Simulation summary

formula & symmetry & theory & N_6d(EF) of Np in states/(eV·Np atom) & N_5f(EF) of Np in states/(eV·Np atom) & N_2p(EF) of N in states/(eV·N atom) \\
\hline
trigonal Np2N & P-3m1 & DFT-r2SCAN & 0.15 & 1.40 & 0.041 \\